Y3Mg2Pt3 [P63/mcm] by r2SCAN (remark: metallic, and in good metals electrons carry most of the heat) -> Pugh's ductility index (B/G) 2.90, longitudinal speed of sound 3.69 km s⁻¹, transverse wave speed c<sub>T</sub> 1.79 km s⁻¹, average elastic wave velocity v<sub>m</sub> 2.02 km s⁻¹, θ<sub>Debye</sub> 215 K, minimal lattice thermal conductivity (k<sub>min</sub>) 0.52 W m⁻¹ K⁻¹
Pd<sub>3</sub>Hf<sub>2</sub>Sc [P4/mmm, #123] by r2SCAN (remark: metallic, and in good metals electrons carry most of the heat) -> Pugh's ductility index (B/G) 3.85, longitudinal speed of sound 3.88 km s⁻¹, transverse wave speed c<sub>T</sub> 1.70 km s⁻¹, average elastic wave velocity v<sub>m</sub> 1.92 km s⁻¹, θ<sub>Debye</sub> 218 K, minimal lattice thermal conductivity (k<sub>min</sub>) 0.59 W m⁻¹ K⁻¹